When Cr2IrTe6 (C2/m) is calculated with r²SCAN+rVV10, the convex hull distance ΔE_hull is 56 meV per atom, the cohesion energy is 3.67 eV/atom, the density of states at the Fermi energy is 0.51 per eV per atom, the bare electronic specific heat coefficient γ is 10.80 mJ/(mol K²), the density is 7.66 g/cc and the DFT+SOC formation energy is -0.324 eV/atom.